Within GFN1-xTB (tight binding), CuPt-ordered Ga<sub>0.5</sub>Al<sub>0.5</sub>As (R3m) (-1.5% biaxial strain parallel to (0001)) is found to have a volume of 22.4 Å³ per atom.